{"formula": "C5H3NO3S", "sg": "#33", "xc": "r2SCAN+rVV10", "nearest neighbours (C–H) [Å]": 1.08, "nearest neighbours (C–O) [Å]": 1.22, "nearest neighbours (O–N) [Å]": 1.23, "nearest neighbours (C–C) [Å]": 1.38, "nearest neighbours (C–S) [Å]": 1.71}
{"formula": "BaAu2GaGe", "sg": "P4/nmm", "xc": "r²SCAN", "nearest neighbours (Au–Ga) [Å]": 2.65, "nearest neighbours (Au–Ge) [Å]": 2.66, "nearest neighbours (Ba–Ge) [Å]": 3.50}